Computed values

Formula & Space group & Functional & Remark & Maximum zone-center phonon frequency (no LO-TO splitting) [cm⁻¹] \\
\hline
ordered GaTe0.5S0.5 & P63mc, No. 186 & LDA & without LO-TO splitting & 319 \\
VFe2Ni5 & I4/mmm, No. 139 & PBEsol & doubtful; without LO-TO splitting & 307 \\